When RuPt6Ni [P4/mmm] (cell parameters taken from RuIr6Ni) is calculated with PBEsol+DMFT, the Sommerfeld coefficient γ is 38.528 mJ/(mol K²).
When V2InO6 [C2/m] ((001) biaxial strain, ε = +1.5%) is calculated with PBEsol+DMFT, the Sommerfeld coefficient γ is 20.322 mJ/(mol K²).